Simulation summary

[r2SCAN+rVV10 with HSE06 band edges] AlF₃(101̄4) (R3̄c)/RuSi(110) (P2₁3) stack: E_v(AlF₃) - E_v(RuSi) = -7.25 eV, E_c(AlF₃) - E_c(RuSi) = 2.80 eV
[r2SCAN+rVV10 with HSE06 band edges] K₃NbSe₄ (Pnma), Tm incorporated on the K sublattice, position 8d, fractional coordinates 0.06, 0.55, 0.29, growth limit with the lowest E_form for this defect (remark: further charges may be stable): energy of formation for net charge +2 with the electron chemical potential at the VBM = -0.43 eV, energy of formation for net charge +1 with the electron chemical potential at the VBM = 0.67 eV, energy of formation for net charge 0 with the electron chemical potential at the VBM = 2.75 eV
[r2SCAN with spin–orbit coupling] RbCuO (I4/mmm) (remark: The undoped crystal's own electrons and holes change the coefficient by 10 μV/K or more up to 10¹⁸ per cm³ at 900 K, and the second set's often at heavier doping and lower temperature too. Those values hang on the gap, and on giving electrons and holes the same relaxation time. r2SCAN usually makes a gap too narrow; The holes are so heavy that they may hop rather than move in bands, which the calculation assumes): S (undoped, τ ∝ 1/DOS, 900 K) = -822 uV/K
[r2SCAN with HSE06's shift] Al–Si–Ti–O glass (21.8 at.% Al, 10 at.% Si, 5.2 at.% Ti and 63 at.% O) (remark: a learned potential made the glass): calculated optical gap E_opt from Tauc extrapolation = 4.330 eV, index of refraction at 633 nm = 1.703